Simulation summary

CdZn4Se4S (Imm2); r²SCAN + SOC; electrical conductivity per relaxation time σ/τ of the undoped material at 900 K 0.00016 ×10¹⁸ per Ω m s
hexagonal molybdenum dinitride (P6_3/mmc, no. 194); HSE06 + SOC; electrical conductivity per relaxation time σ/τ of the undoped material at 900 K 0.0017 ×10¹⁸ per Ω m s